Computed values

1. CaNiRuB2 (I-4m2): r²SCAN Ca 3d contribution to N(EF) in states per eV per Ca atom 0.099, Ni 3d contribution to N(EF) in states per eV per Ni atom 0.16, Ru 4d contribution to N(EF) in states per eV per Ru atom 0.10, B 2p contribution to N(EF) in states per eV per B atom 0.14
2. (001)-oriented MgCaGe2O6 surface (C2/c), top layer 2 O, then O, from the bulk band edges: r²SCAN surface ionization potential 6.5 eV
3. SnNa2F6 (P-31m), Hg substituting for Na (Hg(Na)), 1 in 6: GGA-PBEsol energy of substitution 4.9 eV
4. Mg2Pd3Ga (Cmmm): r²SCAN hyperbolic bandwidth 0.00 eV, mean interband ε″ (800–2500 nm) 13